DFT results

ZrTiAl2 (P4/mmm, #123) was studied in r²SCAN, where its net magnetisation equals 0.00 μB per formula unit.
TiVZn6 (Fm-3m, #225) was studied in r²SCAN, where its net magnetisation equals 0.00 μB per formula unit.
Ga2GeO5 (Pnnm) was studied in r2SCAN+U, where its net magnetisation equals 0.00 μB per formula unit.
Within r²SCAN, Sr3Ge2N2 (P21/m) is found to have a net magnetisation of 0.00 μB per formula unit.
Within r²SCAN, La2Cu2O5 (P4/mmm, #123) is found to have a net magnetisation of 0.00 μB per formula unit.
Co3Ru4Cu5 (P3m1, #156) was studied in r2SCAN+rVV10 (remark: another spin order may be lower), where its net magnetisation equals 6.44 μB per formula unit.
NbMn2Fe (P4/mmm, #123) was studied in PBEsol (remark: another spin order may be lower), where its net magnetisation equals 3.87 μB per formula unit.
Zr2Al5Ge (Cmmm, #65) was studied in r²SCAN, where its net magnetisation equals 0.00 μB per formula unit.
Within r²SCAN, Ag3CuF6 (Fm-3m, #225) is found to have a net magnetisation of 0.00 μB per formula unit.
Within r2SCAN+U, YCu3Rh4O12 (Im-3, #204) is found to have a net magnetisation of 6.0 μB per formula unit.
Within r²SCAN, YScSb (P4/nmm, #129) (remark: the magnetic order is undecided) is found to have a net magnetisation of 0.35 μB per formula unit.
Ni3Pd3Ga2 (Pmmm, #47) was studied in r²SCAN (remark: another spin order may be lower), where its net magnetisation equals 1.74 μB per formula unit.
Cs2Mg3Te4 (Ibam) was studied in r2SCAN+rVV10, where its net magnetisation equals 0.00 μB per formula unit.
Within r²SCAN, NbNi12Ga3 (P4/mmm, #123) is found to have a net magnetisation of 1.79 μB per formula unit.
Ge2As2S6ClF (P-1, #2) was studied in HSE06+D3, where its net magnetisation equals 0.00 μB per formula unit.
cubic SrRuO3 (Pm-3m) was studied in r²SCAN (remark: doubtful), where its net magnetisation equals 2.14 μB per formula unit.
Pd4PtSnP (P4/mmm) was studied in r²SCAN, where its net magnetisation equals 0.00 μB per formula unit.
Within PBEsol+SOC, LiIrF6 (R-3, #148) (remark: other calculations of this phase find no net moment) is found to have a net magnetisation of 1.16 μB per formula unit.
CuCoGeO4 (Imma, #74) was studied in r²SCAN (remark: other calculations of this phase find no net moment), where its net magnetisation equals 4.00 μB per formula unit.
Within r²SCAN, LiYTl (P-62m) is found to have a net magnetisation of 0.00 μB per formula unit.
Within r²SCAN, BaLa2Al2TiO9 (P3c1) is found to have a net magnetisation of 0.00 μB per formula unit.
Ba2NI (R-3m, #166) was studied in r2SCAN+rVV10, where its net magnetisation equals 0.00 μB per formula unit.
Within r²SCAN, LiBa4Ta3O12 (R3m) is found to have a net magnetisation of 0.00 μB per formula unit.
thorium(IV) silicate (I41/a, #88) was studied in PBE0, where its net magnetisation equals 0.00 μB per formula unit.